## BaS₂ (barium disulfide) [C2/c, No. 15], (010) face, 4.7 Å film
HSE06@PBE results
surface ionization potential (IP): 5.86 eV

## Tl₃CePu₂S₆ [C2/m, No. 12]
r²SCAN+rVV10 results
heat of formation: -1.57 eV/atom

## TlAgPuCl₆ [P3̄1c, No. 163]
r²SCAN+U results
maximum sphere-projected spin moment: 3.91 μ_B

## Sr7Hf(BO3)6 [R-3], Si on B's site
r²SCAN with HSE06 band edges results
E(+/-) - E_VBM: 4.59 eV
E_CBM - E(+/-): 1.53 eV

## MgRh2Cu [C2/m]
r2SCAN results
lightness (L*): 84
colour parameter a*: -1
CIELAB b* (+ yellow, − blue): 5
chroma in the CIE L*a*b* colour space: 5

## V₂ZnSn₂ [Pbcm, No. 57]
r2SCAN results
D_calc: 7.45 g/cm³
ΔE vs. competing phases: 125 meV atom⁻¹
cohesive energy: 3.46 eV/atom
electronic DOS g(EF): 0.46 per eV per atom

## HfZrCu₂Ga₂ [P6̄m2, No. 187]
r2SCAN results
electric field gradient (EFG) Vzz at gallium nuclei: 8.67 ×10²¹ V/m²
electric field gradient asymmetry η at the gallium nucleus: 0.00
Ga quadrupolar coupling magnitude: 35.8 MHz
position of the highest-frequency peak in the gallium NQR spectrum: 17.9 MHz

## Ti₂IrPdGa₂ [P6̄m2, No. 187]
r2SCAN results
absolute value of the spin moment μS at the Ti site (SOC included): 0.35 μ_B